First-principles data

Formula	Symmetry	System	Functional	Result
cesium hexaiodotellurate(IV)	Fm-3m	at 2 GPa	r²SCAN	softest optical mode frequency at q = 0 (negative if unstable) 18.70 1/cm
Ni₇Co₉H₄	P-3m1	-	r²SCAN	E_f 0.0 eV/atom
rubidium niobate	Imma	-	r²SCAN	E_f -2.6 eV/atom
TcWNa₂O₆	R3	-	r²SCAN	maximum local moment m_max 1.67 μ_B; saturation magnetisation μ_0M_s 0.00 T; E(lowest non-FM order) − E(FM) -4 meV per magnetic atom
Pd₂CaP₂	I4/mmm	-	PBEsol	ρ × λ parallel to the c axis 9.375 10⁻¹⁶ Ω m²
Si₇P₃H₁₃	P1	-	r²SCAN	mean atomic volume 20 A^3/atom
BiSrNaF₆	P3	-	HSE06	mean atomic volume 14 A^3/atom
hexagonal antiperovskite Ba₃SbN	-	-	r2SCAN+rVV10	ρ 5.59 g cm⁻³; energy relative to the most stable decomposition products -147 meV/atom; crystal binding energy relative to isolated atoms 3.99 eV/atom
Li2MgZn	Fm-3m	-	PBEsol with the coupling to phonons	linear specific heat coefficient 5.01 mJ/(mol K²)
BiIn₂	P6₃/mmc	-	PBEsol, harmonic	PBEsol frequency of the lowest zone-center optical mode (imaginary given as negative) -10 1/cm; highest Γ-point phonon frequency without LO-TO splitting (PBEsol) 101 1/cm; minimum phonon wavenumber over wave vectors that double the unit cell (DFT-PBEsol, negative when imaginary) -7 1/cm; PBEsol frequency of the most unstable phonon mode (negative, or 0 if no mode is unstable) -10 1/cm; maximum phonon frequency (PBEsol) 111 1/cm
Ta2Nb3	I4/mmm	-	r²SCAN	ρ 11.81 g cm⁻³; energy relative to the most stable decomposition products -3 meV/atom; crystal binding energy relative to isolated atoms 7.04 eV/atom; total DOS at the Fermi energy 1.33 per eV per atom
barium metaborate	C2/c	-	r²SCAN	net magnetic moment μ 0.0 μ_B/atom
ScZrO2Br2	Pmm2	-	HSE06+D3	calculated direct band gap 1.41 eV; ρ 4.59 g cm⁻³
GeSi₅	C2/m	-1% uniaxial strain along [001]	Tersoff (force field)	mean atomic volume 20 A^3/atom
iron(III) titanate	C2/c	-	r2SCAN+U	maximum local moment m_max 3.84 μ_B; saturation magnetisation μ_0M_s 0.00 T; E(lowest non-FM order) − E(FM) -151 meV per magnetic atom
YIr2Si2	I4/mmm	-	phonons alone in PBEsol, at 300 K	electron mean free path at 300 K 10.3 nm